MgGeO3(110) covered by MgTiO3(0001) was studied in r2SCAN+rVV10, where its ideal work of separation (W_sep) equals 1.16 J/m², its minimum interfacial distance equals 1.94 Å and its interface dipole equals -1.06 eV. C6H8MnN2O4S in Cmcm was studied in r2SCAN+rVV10, where its highest spin moment in any atom-centred sphere equals 4.15 Bohr magnetons. Ca2PSb2 in #71 was studied in optB86b-vdW, where its atomic volume equals 25.8 Å³ per atom. Within r2SCAN, Ta4CuGe in #97 is found to have an a-axis plasma energy of 2.8 eV and a plasma energy along the c axis of 4.7 eV. Within r2SCAN, Hf2WAu in #123 is found to have a DOS at the Fermi level of 0.74 per eV per atom. Within r2SCAN+rVV10 shifted to the HSE06 gap, C9H7N3O in #15 is found to have a photon energy at which the direct absorption coefficient reaches 1 μm⁻¹ of 3.65 eV, a calculated offset of the absorption onset above the band gap of 0.06 eV, a photon energy at which the direct absorption coefficient reaches 10 μm⁻¹ of 3.77 eV, a linear absorption coefficient (direct transitions, 589 nm) of 0.00 per μm and an ideal PCE at 0.5 μm absorber thickness (direct transitions only) of 0.7 %. Within PBEsol, MgGeN2 in R-3m (+1.5% biaxial strain in the (10-10) plane) is found to have a min. optical phonon freq. at Γ (imag. as negative) of 192.0 cm^-1, a directionally averaged lattice thermal conductivity κ_L at room temperature of 14.76 W/(m·K), a κ_L perpendicular to c at room temperature of 16.59 W/(m·K), a c-axis phonon thermal conductivity κ_ph at room temperature of 11.10 W/(m·K) and a Tr(κ_L)/3 at room temperature with zero isotopic mass variance of 15.40 W/(m·K). ZnV4S8 in #216 was studied in r2SCAN, where its magnetic polarization J equals 0.30 T. Electrons in the conduction band of AlSiO3 in #162 was studied in r2SCAN + SOC, where its S (900 K, doping 1e+18 cm⁻³) equals -889 μV/K, its S (900 K, doping 1e+19 cm⁻³) equals -690 μV/K, its S (900 K, doping 1e+20 cm⁻³) equals -492 μV/K and its S (900 K, doping 1e+21 cm⁻³) equals -294 μV/K. C2/m As2Te3(201) on C2/m In2Si2O7(110) was studied in r2SCAN+rVV10, where its ideal work of separation (W_sep) equals 0.39 J/m², its minimum interfacial distance equals 2.89 Å and its interface dipole equals -0.85 eV. Within r2SCAN, Ba2Ta5Nb10O32 in #1 is found to have a mass density of 6.95 g cm⁻³, a formation energy ΔE_cp relative to the most competing phases of 0 meV per atom, a cohesive energy of 7.02 eV per atom and a DOS at the Fermi level of 0.23 per eV per atom. Within r2SCAN, ZnGa4Al5 in #47 is found to have a ħω_p (intraband, unscreened) of 12.11 eV, a minimum unscreened plasma energy over polarizations of 11.78 eV, a lowest bulk plasmon energy of 14.74 eV, a −Re(ε)/Im(ε) at a wavelength of 633 nm of 2.8, an α_s (opaque sample) of 8 % and a luminous transmittance of a 10 nm thick film of 7 %. Mn2VSe6 in #12 (at 300 kelvin) was studied in r2SCAN+rVV10 (remark: metallic, and in good metals electrons carry most of the heat; the lattice part leaves out scattering by electrons, so may be too high), where its κ_lat equals 5.4 W/(m·K), its isotope-pure lattice thermal conductivity (LTC) equals 5.4 W/(m·K), its κ_ph with boundary scattering for 100 nm grains equals 3.6 W/(m·K), its lattice thermal diffusivity α_L equals 2.9 mm²/s, its isochoric heat capacity Cv equals 1.83 MJ/(m³ K) and its anharmonic linewidth/frequency (heat-capacity-weighted, %) equals 1.8. Within r2SCAN, Y3Ag3SbS8 in #166 is found to have a calculated bandgap of 0.00 eV. Ta5Ag in #10 was studied in r2SCAN, where its density of states within about 0.4 eV of the Fermi energy equals 0.963 states/eV per atom and its frequency of the highest optical mode at Γ in the computed cell equals 178.0 cm^-1. La8Au2In in #12 was studied in r2SCAN, where its DOS at E_F with SOC equals 1.05 per eV per atom. Within r2SCAN, Cu3CoS4 in #215 is found to have an average spin moment m_s per Co site including the moments it induces of 3.57 Bohr magnetons. Interstitial Tb in TbPO4 in I41/amd was studied in r2SCAN with HSE06 band edges (remark: 4f levels left out), where its trap level E_t − E_v (3+/+) equals 3.99 eV, its trap depth E_c − E_t (3+/+) equals 3.89 eV, its trap level E_t − E_v (+/-) equals 5.30 eV, its trap depth E_c − E_t (+/-) equals 2.58 eV and its trap level E_t − E_v (-/3-) equals 6.37 eV. K2CuVS4 in Fddd was studied in r2SCAN+rVV10 and r2SCAN, where its wavenumber of the most intense infrared band equals 470 cm^-1, its integrated intensity of the strongest infrared absorption band equals 722 km/mol, its total infrared absorption intensity equals 1564 km/mol and its highest polar LO phonon frequency equals 503 cm^-1. A H monovacancy in C19H13BrO3S in #2 (2i site at (0.44, 0.95, 0.29)) was studied in HSE06, where its trap level E_t − E_v (+/0) equals 0.45 eV, its trap depth E_c − E_t (+/0) equals 3.07 eV, its trap level E_t − E_v (0/-) equals 2.38 eV and its trap depth E_c − E_t (0/-) equals 1.14 eV. Within HSE06, NaMn3O6(010) in #12 (16.9 Å thick layer) is found to have a maximum local spin moment of 3.384 Bohr magnetons. MgCr2Pt9 in #123 was studied in r2SCAN, where its calculated bandgap equals 0.00 eV. ordered HgSe0.4Te0.6 in #44 was studied in MACE-MPA-0 (machine-learned potential), where its compression modulus equals 37 GPa. Within r2SCAN, CrRhPt2 in P4/mmm (remark: the magnetic order is undecided) is found to have a net magnetic moment μ of 0.59 μB per atom.